Within PBE+D3(BJ), TiHf2WS5Se3 [No. 6] is found to have a cell volume of 246.7 Å³, a number of formula units Z of 1 and a volume per atom of 20.56 Å³.
HfSn2GeSb4 [No. 8] was studied in r2SCAN, where its cell volume equals 573.5 Å³ and its number of formula units Z equals 2.
WSr2Rb2O6 [No. 12] was studied in r2SCAN, where its cell volume (22 atoms) equals 409.6 Å³ and its volume per atom equals 18.62 Å³.
Al6AsP2Sb3 [No. 25] was studied in PBEsol, where its cell volume equals 299.8 Å³ and its number of atoms in the cell equals 12.
NiTiGeSi [No. 31] was studied in PBEsol, where its cell volume equals 107.4 Å³ and its number of formula units Z equals 2.
YNbO3 [P-1] was studied in r2SCAN, where its cell volume (10 atoms) equals 129.1 Å³.
CdSnAsSb [I212121] was studied in PET-MAD-S 1.6 (machine-learned potential), where its cell volume equals 503.8 Å³ and its number of atoms in the cell equals 16.
InGaCuO4 [Cm] was studied in SevenNet-l3i5 (machine-learned potential), where its cell volume equals 167.5 Å³ and its number of atoms in the cell equals 14.